In13GdTeSe20 (P1) by r2SCAN+rVV10 => volume of the unit cell (Z = 1) 949.2 Å³